Computed values

PbCu2O2 (I4_1/amd, No. 141)
functional: PBEsol+U
unit cell volume: 292.4 Å³
number of atoms in the cell: 20

Ba2Rh2Cu (Immm, No. 71)
functional: r2SCAN
unit cell volume: 238.3 Å³
number of atoms in the cell: 10
volume per atom: 23.83 Å³